r2SCAN gives Ti4NbCo3 in Pmmm an electric field gradient (EFG) V_zz at niobium nuclei of 4.76 ×10²¹ V/m², a Nb quadrupolar asymmetry parameter η_Q of 0.61, a Nb quadrupolar coupling magnitude of 36.9 MHz and a highest ν_NQR(Nb) of 5.95 MHz.
r2SCAN+rVV10 predicts that glassy ZrO2–TiO2–SiO2 (39 mol% ZrO2, 35 mol% TiO2, 26 mol% SiO2) (remark: a learned potential made the glass) has a Born effective charge averaged over O atoms of -2.32 e, a Born effective charge averaged over Si atoms of 3.77 e, a Born effective charge averaged over Ti atoms of 4.64 e and a Born effective charge averaged over Zr atoms of 5.16 e.